Computed values

Within HSE, Sc2PtGa3 (P3m1) is found to have a cell volume V of 108.3 Å³ and a number of formula units Z of 1. rhombohedral Zn<sub>2</sub>Cd<sub>3</sub>S<sub>3</sub>Se<sub>2</sub> (R3m) was studied in HSE, where its cell volume V (hexagonal axes, 30 atoms) equals 736.2 Å³ and its volume per atom equals 24.54 Å³. monoclinic Y<sub>4</sub>SnTe<sub>4</sub> (C2/m) was studied in r²SCAN, where its cell volume V equals 597.1 Å³ and its number of atoms in the cell equals 18. Within SOGGA, orthorhombic Fe<sub>2</sub>Rh<sub>5</sub>Si (Pbam) is found to have a cell volume V of 205.7 Å³ and a number of atoms in the cell of 16. Within r²SCAN, B1 InP is found to have a cell volume V (Z = 4) of 166.0 Å³. Within PET-MAD-S 1.6 (machine-learned potential), orthorhombic ScHf<sub>2</sub>N (Cmmm) is found to have a cell volume V of 141.9 Å³, a number of atoms in the cell of 8 and a volume per atom of 17.74 Å³. trigonal MgZnSSe (P3m1) was studied in PET-MAD-S 1.6+D3(BJ) (machine-learned potential), where its cell volume V equals 89.58 Å³, its number of atoms in the cell equals 4 and its volume per atom equals 22.40 Å³. Within r²SCAN, orthorhombic CaCuScTe<sub>2</sub>Se (Cmcm) is found to have a cell volume V (Z = 4) of 592.1 Å³. monoclinic InGa<sub>3</sub>Al<sub>2</sub>As<sub>2</sub>Sb<sub>4</sub> (C2) was studied in r²SCAN, where its cell volume V (24 atoms) equals 543.1 Å³ and its volume per atom equals 22.63 Å³. triclinic RuSi<sub>4</sub>P<sub>4</sub> (P1) was studied in r²SCAN, where its cell volume V equals 151.4 Å³ and its number of atoms in the cell equals 9. Within r²SCAN, rhombohedral Ba<sub>3</sub>Sr<sub>4</sub>Gd<sub>3</sub>Lu<sub>3</sub>NiTe<sub>12</sub> (R3) is found to have a cell volume V (hexagonal axes, Z = 3) of 2771 Å³. cubic Pd<sub>2</sub>NbIn (Fm-3m) was studied in r²SCAN, where its cell volume V equals 271.2 Å³ and its number of atoms in the cell equals 16. Within PBE+D3(BJ), tetragonal Pd<sub>3</sub>In<sub>4</sub>Sn (P4mm) is found to have a cell volume V of 158.7 Å³ and a number of atoms in the cell of 8. Within r²SCAN, Ag2CuTaTe4 (#111) is found to have a cell volume V (Z = 1) of 247.2 Å³. Within PET-OMAD-S (machine-learned potential), tetragonal Pd<sub>6</sub>SbTe<sub>2</sub> (I4mm) is found to have a cell volume V (18 atoms) of 336.0 Å³. orthorhombic Sc<sub>3</sub>Ge<sub>4</sub> (Cmcm) was studied in r²SCAN, where its cell volume V (Z = 4) equals 530.9 Å³. Within GGA-PBEsol, rhombohedral FePtNi<sub>2</sub> (R-3m) is found to have a cell volume V (hexagonal axes, Z = 3) of 145.1 Å³ and a volume per atom of 12.09 Å³. GaAlSe3 (Cc) was studied in GGA-PBE, where its cell volume V equals 523.5 Å³ and its number of atoms in the cell equals 20. tetragonal Ni<sub>2</sub>VGe (P4/mmm) was studied in r²SCAN, where its cell volume V (4 atoms) equals 48.48 Å³ and its volume per atom equals 12.12 Å³. Within MACE-MPA-0 (machine-learned potential), orthorhombic ordered Pd<sub>2</sub>Si<sub>0.5</sub>Ge<sub>0.5</sub> (Imma) is found to have a cell volume V (24 atoms) of 369.0 Å³. BaGe2Sn3 (P6/mmm) was studied in r²SCAN, where its cell volume V equals 170.3 Å³, its number of formula units Z equals 1 and its volume per atom equals 28.38 Å³. Within PET-MAD-S 1.6 (machine-learned potential), orthorhombic KHg<sub>2</sub> (Imma) is found to have a cell volume V (Z = 4) of 380.2 Å³. rhombohedral ordered Zr<sub>0.5</sub>Ti<sub>0.5</sub>O<sub>2</sub> (R-3m) was studied in r²SCAN, where its cell volume V (hexagonal axes) equals 182.3 Å³ and its number of atoms in the cell equals 18. Cs2RbTlCl4 (I4/mmm) was studied in r²SCAN0, where its cell volume V (16 atoms) equals 621.1 Å³. Within r²SCAN, Na2Sm3Hg2Tl2 (I4/mmm) is found to have a cell volume V of 510.8 Å³, a number of formula units Z of 2 and a volume per atom of 28.38 Å³. RbPt2S3 (R-3m) was studied in GGA-PBEsol, where its cell volume V (hexagonal axes, 36 atoms) equals 863.0 Å³. tetragonal BaO<sub>2</sub> was studied in r²SCAN, where its cell volume V (6 atoms) equals 99.57 Å³. tetragonal KTlH<sub>2</sub>Cl<sub>4</sub> (I422) was studied in B3LYP, where its cell volume V (Z = 2) equals 424.8 Å³. Within PET-OMat-S (machine-learned potential), orthorhombic Ca<sub>2</sub>Zr<sub>2</sub>S<sub>3</sub>O<sub>3</sub> (Fmm2) is found to have a cell volume V (Z = 4) of 730.4 Å³ and a volume per atom of 18.26 Å³. hexagonal Ni<sub>3</sub>Au<sub>3</sub>Sn<sub>2</sub> (P-6m2) was studied in GGA-PBEsol, where its cell volume V (8 atoms) equals 126.1 Å³. Within r²SCAN, orthorhombic Zn<sub>2</sub>SnO<sub>4</sub> (Pnma) is found to have a cell volume V of 401.8 Å³, a number of atoms in the cell of 28 and a volume per atom of 14.35 Å³. Within LDA, tetragonal Ru<sub>2</sub>AlGa (P4/mmm) is found to have a cell volume V of 52.00 Å³ and a number of formula units Z of 1.